Computed values

MnPd12Au8In3 in P3m1, no. 156, (0001) surface plane, slab: large / RPBE / O adsorption energy (RPBE): 2.82 eV / DFT-RPBE OOH adsorption energy: 4.64 eV / ΔE_O* − ΔE_OOH* from RPBE: -1.82 eV